| compound | space group | case | method | remark | result |
|---|---|---|---|---|---|
| CsSmSiS4 | P212121 | Si on S's site, site 4a at 0.12 0.07 0.22, in the growth that favours it most | r2SCAN+rVV10 with HSE06 band edges | - | defect formation energy at the valence band maximum (q = +2) -0.33 eV; defect formation energy at the valence band maximum (q = +1) 1.08 eV; defect formation energy at the valence band maximum (q = 0) 2.89 eV; defect formation energy at the valence band maximum (q = -1) 5.54 eV; defect formation energy at the valence band maximum (q = -2) 8.57 eV |
| C2/m Ni3Sn4(100) on I41/amd TiO2(112) | - | - | r2SCAN+rVV10 | - | shortest interatomic distance across the interface 1.83 angstrom |
| MoIr/ZnO (10-10) metal-semiconductor junction | - | - | r2SCAN with HSE06 band edges | this method failed its lab check | electron Schottky barrier 0.01 eV; hole Schottky barrier 2.49 eV |
| Ca$_2$CuP | P2$_1$/m | - | HSE06 | - | calculated minimum direct band gap 0.63 eV; bandgap calculated with spin–orbit coupling (SOC) 0.19 eV; calculated direct gap E$_g$,dir with spin-orbit coupling included 0.63 eV |
| PaFe$_2$B$_6$ | Immm | - | r2SCAN | - | imaginary dielectric function ε$_2$ (interband only) at 3 eV 11; imaginary dielectric function ε$_2$ (interband only) at 5 eV 9.9 |
| NbSnO4 | P213 | - | PBEsol | - | lowest optical phonon frequency at Γ (imaginary shown as negative) -120.1 cm-1 |
| O1-NiO2 | P-3m1 | - | r2SCAN+U+rVV10 | - | formation energy from the elements -0.67 eV atom⁻¹ |
| tetragonal Nb$_3$Si$_2$ (100)/rutile-type IrO$_2$ (100) interface | - | - | r2SCAN+rVV10 | - | separation work 4.63 J/m²; shortest interatomic distance across the interface 1.74 angstrom; V$_{CPD}$ -2.75 eV |
| CuHgCr$_4$S$_8$ | F-43m | - | r2SCAN | - | net magnetization 0.79 Bohr magnetons per atom |
| MoPd5Cu4 | P4/mmm | - | r2SCAN | - | absorption cross section per unit volume of a small sphere in water from 400 to 700 nm 15 μm²/μm³; absorption cross section per unit volume of a small sphere in water from 700 to 1350 nm 4.0 μm²/μm³ |
| Si→Sb substitution at the ZrSi$_2$(010)/Si(001) junction interface | - | 2D concentration of 1.69×10¹⁴ atoms per cm² | HSE06 | the contact is strongly strained; an idealized interface; the same calculation in r2SCAN failed its lab check | energy difference ΔE for Si-site substitution in bulk-like Si, measured from the main interface site 0.82 eV; substitutional impurity energy in the third atomic plane of silicon, referenced to the principal interface site 0.51 eV; energy change on moving the impurity from the main interface site to the Si site in the second atomic layer of ZrSi$_2$ 0.00 eV; substitutional impurity energy on the silicon site in the bulk region of ZrSi$_2$, referenced to the principal interface site -0.32 eV |
| Y$_5$Cu$_2$ | C2/c | - | r2SCAN | - | volume 26.7 A^3/atom |
| amorphous S$_{50}$Se$_{36}$Ge$_{14}$ | - | - | r2SCAN+rVV10 | a learned potential made the glass; this method failed its lab check; its conductivities tend to be low | thermal conductivity (Allen-Feldman, 100 K) 0.120 W/(m K); thermal conductivity (Allen-Feldman, 150 K) 0.127 W/(m K); thermal conductivity (Allen-Feldman, 200 K) 0.131 W/(m K); thermal conductivity (Allen-Feldman, 250 K) 0.133 W/(m K); thermal conductivity (Allen-Feldman, 400 K) 0.135 W/(m K); thermal conductivity (Allen-Feldman, 500 K) 0.135 W/(m K) |
| Ba7Zr(BO3)6 | R-3 | Co on Zr's site | r2SCAN with HSE06 band edges | - | free-to-bound emission linewidth at 300 K (electron capture in charge state -1) 0.72 eV |
| Ag$_2$Al$_2$TeS$_3$ | C2 | Mg$_{\mathrm{Al}}$ defect, growth conditions most conducive to defect formation | r2SCAN with HSE06 band edges | further charges may be stable | energy of defect formation with the Fermi level at the gap centre 0.86 eV |
| Y$_2$PdSn | P2$_1$/m | - | r2SCAN | - | D(E$_F$) with spin-orbit interaction 0.24 per eV per atom |